Computed values

monoclinic vanadium(III) oxide by r²SCAN+U => computed E$_{g}$ (Li-filled) 0.96 eV